## KRe3O2N4 (Amm2)
r2SCAN+rVV10 results
shear modulus: 54 GPa
Young's modulus: 139 GPa

## Mn₅PtSn₂ (P4̄m2)
r²SCAN results
density: 9.01 g/cm³
energy above competing phases: 51 meV/atom
cohesive energy: 3.75 eV/atom
states at Fermi level: 0.47 per eV per atom

## TaMoSe₄ (P6̄m2), neutral interstitial copper (Cuᵢ), 24-atom cell
LDA results
remark: doubtful
density of states within about 0.4 eV of the Fermi level: 0.281 states/eV per atom

## NaTl-type lithium aluminide, -2% biaxial strain in the (001) plane
PBE results
volume: 15.8 Å³/atom